compound; space group; theory; number of electrons per f.u. not assigned to any atom
Mg₂Sc₂Zn₁₅; R3̄m, No. 166; r²SCAN; 0.05
Ca₅Y; P2/m, No. 10; r²SCAN; 0.49
Ba₅Ga₆; P6₃/mcm, No. 193; r²SCAN; 0.20
BiGa₂Sc₅; I4/mcm, No. 140; r²SCAN; 0.22